Simulation summary

tetragonal Rb4CoO4 (#137)
functional: r2SCAN+U
total magnetic moment per formula unit: 0.00 μB

orthorhombic V3Fe4Ga (#47)
functional: r2SCAN
remark: doubtful; another spin order may be lower
total magnetic moment per formula unit: 4.39 μB

orthorhombic CoAl2Si (#62)
functional: r2SCAN
total magnetic moment per formula unit: 0.00 μB

ScInMnSe3 (Cmcm)
functional: HISS
remark: not the ground state
total magnetic moment per formula unit: 5.00 μB

rhombohedral LiCuThI6 (#146)
functional: r2SCAN+rVV10
total magnetic moment per formula unit: 0.00 μB

BaCa2P2 (P-3m1)
functional: LAK
total magnetic moment per formula unit: 0.00 μB

trigonal SnB6 (#164)
functional: r2SCAN
total magnetic moment per formula unit: 0.00 μB

orthorhombic PtPdNi2 (#65)
functional: HSE06
total magnetic moment per formula unit: 3.03 μB

hexagonal VTe2 (#187)
functional: LDA
remark: other calculations of this phase find no net moment
total magnetic moment per formula unit: 0.91 μB

rhombohedral Ti2Mn2Ru (#166)
functional: r2SCAN+SOC
remark: doubtful; another spin order may be lower
total magnetic moment per formula unit: 4.63 μB

monoclinic Zr2TaTe6 (#12)
functional: optB86b-vdW
total magnetic moment per formula unit: 0.00 μB

monoclinic TlV(SeO4)2 (#12)
functional: r2SCAN
total magnetic moment per formula unit: 0.00 μB

orthorhombic Ru3Ta7O20 (#65)
functional: r2SCAN
total magnetic moment per formula unit: 0.00 μB

monoclinic CaAlSiN3 (#4)
functional: HSE06
total magnetic moment per formula unit: 0.00 μB

trigonal BaIrPdO6 (#149)
functional: PBEsol
remark: other calculations of this phase find no net moment
total magnetic moment per formula unit: 2.67 μB

LiMnAs (P4/nmm)
functional: PBE
total magnetic moment per formula unit: 0.00 μB

orthorhombic Sr3Sc2O6 (#64)
functional: HSE06
total magnetic moment per formula unit: 0.00 μB

orthorhombic ScMg2Ni (#47)
functional: r2SCAN
total magnetic moment per formula unit: 0.00 μB

orthorhombic HfZr2VN4 (#25)
functional: r2SCAN
remark: another spin order may be lower
total magnetic moment per formula unit: 2.17 μB

triclinic Mn5Cr4O12 (#2)
functional: r2SCAN+U
remark: the magnetic order is undecided
total magnetic moment per formula unit: 4.00 μB

cubic Cs6CaSn8 (#205)
functional: HSEsol
total magnetic moment per formula unit: 0.00 μB

chalcopyrite ZnGeP2 (I-42d)
functional: r2SCAN
total magnetic moment per formula unit: 0.00 μB

Li2AgSc3S6 (P31m)
functional: r2SCAN
total magnetic moment per formula unit: 0.00 μB

monoclinic Sr16PtTe15O64 (#3)
functional: r2SCAN
remark: the magnetic order is undecided
total magnetic moment per formula unit: 2.00 μB